Simulation summary

r2SCAN run on BeAl4B2O10 (space group Pc) finished: mass per unit volume = 3.56 g/cm^3, E_compound − E_competing phases = 69 meV atom⁻¹, atomization energy per atom = 6.47 eV/atom